InAl3As4 (space group P3m1, No. 156), neutral Al-on-In antisite (Al_In), 32-atom host supercell, chemical potentials taken from the elemental phases | r²SCAN-L | defect formation enthalpy ΔHf: -0.71 eV
Ge3AsTe4 (space group Imm2), neutral Ge vacancy, Ge-rich | r²SCAN+rVV10 | defect formation enthalpy ΔHf: -0.68 eV
NbWS3Se, neutral S-on-Se antisite in a sheet, 36-atom cell, from the pure elements | HSE (remark: doubtful: it includes the strain energy of another functional's geometry) | defect formation enthalpy ΔHf: -0.30 eV
filled skutterudite NdFe4P12, neutral Fe vacancy defect (Vac_Fe), 34-atom host supercell, chemical potentials taken from the elemental phases | SevenNet-l3i5 (machine-learned potential) | defect formation enthalpy ΔHf: 3.46 eV
Rh3CuAl4 (space group Pmmm, No. 47), neutral Cu vacancy defect (Vac_Cu), 32-atom host supercell, chemical potentials taken from the elemental phases | HSE (remark: doubtful: it includes the strain energy of another functional's geometry) | defect formation enthalpy ΔHf: 0.31 eV
NaZnSO4F (space group C2/c), neutral S vacancy, 32-atom cell, from the pure elements | GGA-PBEsol | defect formation enthalpy ΔHf: 14.11 eV
HgSb2 (space group P-3m1, No. 164), neutral Hg vacancy defect (Vac_Hg), Sb-rich limit, 27-atom supercell | BEEF-vdW (remark: doubtful: it includes the strain energy of another functional's geometry) | defect formation enthalpy ΔHf: 0.27 eV
Pd5CuSn2 (space group Pbam, No. 55), neutral Pd vacancy defect (Vac_Pd) (site 2 of 3), 32-atom host supercell, chemical potentials taken from the elemental phases | HSE (remark: doubtful: it includes the strain energy of another functional's geometry) | defect formation enthalpy ΔHf: 1.41 eV
BaCu(CO3)F2 (space group Pbcm, No. 57), neutral C vacancy defect (Vac_C), in the carbon-rich limit | r²SCAN | defect formation enthalpy ΔHf: 6.53 eV
Ga5BAs6 (space group Cm), neutral Li interstitial, 72-atom cell, from the pure elements | GGA-PBEsol (remark: doubtful) | defect formation enthalpy ΔHf: -0.08 eV
TiRuRhZn (space group P4mm, No. 99), neutral Ti-on-Ru antisite (Ti_Ru), 32-atom host supercell, chemical potentials taken from the elemental phases | GGA-PBEsol | defect formation enthalpy ΔHf: 0.24 eV
Y2OS2 (space group P21/c), neutral O vacancy, O-rich | r²SCAN | defect formation enthalpy ΔHf: 6.82 eV
ScRhIrSi2 (space group I-4m2), neutral Sc vacancy, Sc-rich | r²SCAN | defect formation enthalpy ΔHf: 3.74 eV
Ba2CuGa3Al4 (space group P-4m2), neutral Ga vacancy, site 1b at 0.5 0.5 0, Ga-rich | r²SCAN | defect formation enthalpy ΔHf: 1.37 eV
In3Ga3P2As4 (space group P3m1), neutral Ga vacancy (site 2 of 3), 48-atom cell, from the pure elements | PET-OMat-S (machine-learned potential) | defect formation enthalpy ΔHf: 2.80 eV
SrBiAs (space group Cmcm, No. 63), neutral Sr vacancy defect (Vac_Sr), 30-atom host supercell, chemical potentials taken from the elemental phases | DFT-LDA (remark: doubtful: it includes the strain energy of another functional's geometry) | defect formation enthalpy ΔHf: 3.84 eV
Ba2Si3O8 (space group P21), neutral Si vacancy, site 2a at 0.15 0.93 0.89, Si-rich | r²SCAN | defect formation enthalpy ΔHf: 12.15 eV
BaPd2SnSb (space group P4/nmm), neutral Ba vacancy, 30-atom cell, from the pure elements | optB88-vdW (remark: doubtful: it includes the strain energy of another functional's geometry) | defect formation enthalpy ΔHf: 3.52 eV
MgFeF4 (space group C2/c, No. 15), neutral F vacancy defect (Vac_F), 8f (0.18, 0.2, 0.18), under fluorine-rich growth conditions | r²SCAN+U | defect formation enthalpy ΔHf: 6.15 eV
Sc3AlO (space group Pm-3m, No. 221), neutral B interstitial (B_i), 40-atom host supercell, chemical potentials taken from the elemental phases | r²SCAN | defect formation enthalpy ΔHf: 0.32 eV
BaSnNb2O8 (space group P-1, No. 2), neutral Nb vacancy defect (Vac_Nb), 36-atom host supercell, chemical potentials taken from the elemental phases | r²SCAN | defect formation enthalpy ΔHf: 13.44 eV
titanium diantimonide (space group I4/mcm, No. 140), neutral Sb vacancy defect (Vac_Sb), in the antimony-rich limit | r²SCAN | defect formation enthalpy ΔHf: 2.18 eV
Mg4RhCu3 (space group P4/mmm, No. 123), neutral Mg-on-Cu antisite (Mg_Cu) (site 3 of 3), 32-atom host supercell, chemical potentials taken from the elemental phases | GGA-PBEsol | defect formation enthalpy ΔHf: 0.60 eV
PbSn4S5 (space group I4, No. 79), neutral S-on-Sn antisite (S_Sn), 30-atom host supercell, chemical potentials taken from the elemental phases | revTPSS (remark: doubtful: it includes the strain energy of another functional's geometry) | defect formation enthalpy ΔHf: 1.28 eV
YMnRuC2 (space group I-4m2, No. 119), neutral Ru vacancy defect (Vac_Ru), 25-atom host supercell, chemical potentials taken from the elemental phases | r²SCAN (remark: doubtful: it relaxed to a cell whose proportions differ from the given one's by over 8%) | defect formation enthalpy ΔHf: 1.24 eV
NbW3S4Se4 (space group P-6m2, No. 187), neutral Se vacancy defect (Vac_Se) (site 1 of 2), 36-atom host supercell, chemical potentials taken from the elemental phases | rev-vdW-DF2 | defect formation enthalpy ΔHf: 2.93 eV
Mo5RuIrAl (space group Pmm2), neutral Ir-on-Ru antisite, 32-atom cell, from the pure elements | GGA-PBEsol | defect formation enthalpy ΔHf: -0.10 eV
In5AlPSb5 (space group P1, No. 1), neutral In vacancy defect (Vac_In) (site 5 of 5), 36-atom host supercell, chemical potentials taken from the elemental phases | HSE (remark: doubtful: it includes the strain energy of another functional's geometry) | defect formation enthalpy ΔHf: 2.93 eV
PtAu (space group P6_3/mmc, No. 194), neutral Au-on-Pt antisite (Au_Pt), Pt-rich limit, 48-atom supercell | HSE (remark: doubtful: it includes the strain energy of another functional's geometry) | defect formation enthalpy ΔHf: -0.06 eV
GaAlSb2 (space group R3m), neutral Cu interstitial, 32-atom cell, from the pure elements | GGA-PBEsol | defect formation enthalpy ΔHf: 1.37 eV
MgY3Sc3Se8 (space group R-3m, No. 166), neutral Se vacancy defect (Vac_Se) (5-fold site), 30-atom host supercell, chemical potentials taken from the elemental phases | PET-MAD-S 1.6 (machine-learned potential) | defect formation enthalpy ΔHf: 4.42 eV
Fe15Co (space group Pm-3m, No. 221), neutral Fe vacancy defect (Vac_Fe) (site 1 of 4), Co-rich limit, 32-atom supercell | GGA-PBEsol | defect formation enthalpy ΔHf: 2.30 eV